crystal & symmetry & system & functional & remark & result \\
\hline
Ba4B2ON4 & Cmce & p-type transport & r2SCAN + SOC & - & thermopower S with 1e+18 carriers/cm³ at 600 K 720 μV K⁻¹; thermopower S with 1e+19 carriers/cm³ at 600 K 522 μV K⁻¹; thermopower S with 1e+20 carriers/cm³ at 600 K 324 μV K⁻¹; thermopower S with 1e+21 carriers/cm³ at 600 K 131 μV K⁻¹ \\
Ca2ZnMoO6 & P21/c & electrons as charge carriers & HSE06 + SOC & - & thermopower S with 1e+18 carriers/cm³ at 600 K -770 μV K⁻¹; thermopower S with 1e+19 carriers/cm³ at 600 K -572 μV K⁻¹; thermopower S with 1e+20 carriers/cm³ at 600 K -375 μV K⁻¹; thermopower S with 1e+21 carriers/cm³ at 600 K -192 μV K⁻¹ \\
Zr2Ni2GaBi & I-42d & electrons & HSE06 + SOC & - & thermopower S with 1e+18 carriers/cm³ at 600 K -518 μV K⁻¹; thermopower S with 1e+19 carriers/cm³ at 600 K -416 μV K⁻¹; thermopower S with 1e+20 carriers/cm³ at 600 K -229 μV K⁻¹; thermopower S with 1e+21 carriers/cm³ at 600 K -76 μV K⁻¹ \\
BaBi4O6Br2 & I4/mmm & electrons & r2SCAN + SOC & The undoped crystal's own electrons and holes change the coefficient by 10 μV/K or more up to 10²⁰ per cm³ at 300 K, up to 10²⁰ at 600 K and up to 10²⁰ at 900 K, and the second set's often at heavier doping and lower temperature too. Those values hang on the overlap, and on giving electrons and holes the same relaxation time. r2SCAN can close a real gap & thermopower S with 1e+18 carriers/cm³ at 600 K -9 μV K⁻¹; thermopower S with 1e+19 carriers/cm³ at 600 K -9 μV K⁻¹; thermopower S with 1e+20 carriers/cm³ at 600 K -12 μV K⁻¹; thermopower S with 1e+21 carriers/cm³ at 600 K -23 μV K⁻¹ \\
Y4Hf3O12 & P-1 & electrons & HSE06 + SOC & - & thermopower S with 1e+18 carriers/cm³ at 600 K -656 μV K⁻¹; thermopower S with 1e+19 carriers/cm³ at 600 K -458 μV K⁻¹; thermopower S with 1e+20 carriers/cm³ at 600 K -268 μV K⁻¹; thermopower S with 1e+21 carriers/cm³ at 600 K -104 μV K⁻¹ \\
ordered PtSe0.25S0.75 & P-4m2 & p-type transport & HSE06 + SOC & - & thermopower S with 1e+18 carriers/cm³ at 600 K 661 μV K⁻¹; thermopower S with 1e+19 carriers/cm³ at 600 K 465 μV K⁻¹; thermopower S with 1e+20 carriers/cm³ at 600 K 288 μV K⁻¹; thermopower S with 1e+21 carriers/cm³ at 600 K 153 μV K⁻¹ \\
hexagonal Na3Bi & P63/mmc & p-type transport & r2SCAN + SOC & The undoped crystal's own electrons and holes change the coefficient by 10 μV/K or more up to 10¹⁹ per cm³ at 300 K, up to 10²⁰ at 600 K and up to 10²⁰ at 900 K, and the second set's often at heavier doping and lower temperature too. Those values, of which some even have their sign reversed, hang on the gap, and on giving electrons and holes the same relaxation time. r2SCAN can close a real gap & thermopower S with 1e+18 carriers/cm³ at 600 K -45 μV K⁻¹; thermopower S with 1e+19 carriers/cm³ at 600 K 37 μV K⁻¹; thermopower S with 1e+20 carriers/cm³ at 600 K 172 μV K⁻¹; thermopower S with 1e+21 carriers/cm³ at 600 K 83 μV K⁻¹ \\
CaSO4 & P6422 & electrons as charge carriers & r2SCAN + SOC & - & thermopower S with 1e+18 carriers/cm³ at 600 K -528 μV K⁻¹; thermopower S with 1e+19 carriers/cm³ at 600 K -332 μV K⁻¹; thermopower S with 1e+20 carriers/cm³ at 600 K -150 μV K⁻¹; thermopower S with 1e+21 carriers/cm³ at 600 K -42 μV K⁻¹ \\
Ag2GeTe2S & Cmc21 & electrons as charge carriers & r2SCAN + SOC & The undoped crystal's own electrons and holes change the coefficient by 10 μV/K or more up to 10¹⁹ per cm³ at 600 K and up to 10²⁰ at 900 K, and the second set's often at heavier doping and lower temperature too. Those values hang on the gap, and on giving electrons and holes the same relaxation time. r2SCAN usually makes a gap too narrow. HSE06 gives these bands a gap of 0.62 eV & thermopower S with 1e+18 carriers/cm³ at 600 K -159 μV K⁻¹; thermopower S with 1e+19 carriers/cm³ at 600 K -203 μV K⁻¹; thermopower S with 1e+20 carriers/cm³ at 600 K -157 μV K⁻¹; thermopower S with 1e+21 carriers/cm³ at 600 K -79 μV K⁻¹ \\
LiY(CN2)2 & Pbcn & p-type transport & HSE06 + SOC & - & thermopower S with 1e+18 carriers/cm³ at 600 K 728 μV K⁻¹; thermopower S with 1e+19 carriers/cm³ at 600 K 530 μV K⁻¹; thermopower S with 1e+20 carriers/cm³ at 600 K 335 μV K⁻¹; thermopower S with 1e+21 carriers/cm³ at 600 K 160 μV K⁻¹ \\
petedunnite (CaZnSi2O6) & C2/c & electrons & HSE06 + SOC & - & thermopower S with 1e+18 carriers/cm³ at 600 K -470 μV K⁻¹; thermopower S with 1e+19 carriers/cm³ at 600 K -275 μV K⁻¹; thermopower S with 1e+20 carriers/cm³ at 600 K -107 μV K⁻¹ \\
Sc2MoO6 & P42/mnm & p-type transport & HSE06 + SOC & - & thermopower S with 1e+18 carriers/cm³ at 600 K 673 μV K⁻¹; thermopower S with 1e+19 carriers/cm³ at 600 K 475 μV K⁻¹; thermopower S with 1e+20 carriers/cm³ at 600 K 280 μV K⁻¹; thermopower S with 1e+21 carriers/cm³ at 600 K 107 μV K⁻¹ \\